Calculated properties

LiMgCl2Br (P21/m) / SG4 / energy of formation -1.70 eV/atom
Sn2Sr6ON (Fm-3m) / r2SCAN+rVV10 / interband ε2 (0.5 eV) 6.4 / interband ε2 (0.75 eV) 3.7 / interband ε2 (1 eV) 3.7 / interband ε2 (1.25 eV) 1.8 / interband ε2 (1.5 eV) 1.1 / interband ε2 (2 eV) 2.4
BaZn2B2O6 (P2_12_12_1) / r²SCAN / thermal expansion at 300 K (a) 7.0 ppm/K / thermal expansion at 300 K (b) 8.4 ppm/K / thermal expansion at 300 K (c) 7.6 ppm/K
Pd3NiTi2ZrAs4 (Pm) / r²SCAN / plasma frequency 0.88 eV / rms Fermi velocity 1.74 ×10⁵ m/s / resistivity times mean free path 125 ×10⁻¹⁶ Ω m² / lowest plasma frequency 0.68 eV / highest plasma frequency 1.03 eV / resistivity times mean free path along best axis 98.2 ×10⁻¹⁶ Ω m²